When F migration by the vacancy mechanism in ZrO2 [P21/c] (monoclinic, on O's site, paired with a vacancy of O, charge +1) is calculated with r2SCAN, the migration barrier in the (1 0 0) plane is 2.48 eV, the highest transition-state energy among solute hops is 1.98 eV and the upper bound for the barrier height of long-range 3-D migration is 2.90 eV.